Simulation summary

Within HSE06, ordered Ba0.75Sr0.25 (P4/mmm) is found to have a mean carrier speed at the Fermi energy of 2.807 10⁵ m/s.
VRh3 (Pm-3m) (under biaxial strain of -0.8% in the (001) plane) was studied in HSE06, where its mean carrier speed at the Fermi energy equals 7.396 10⁵ m/s.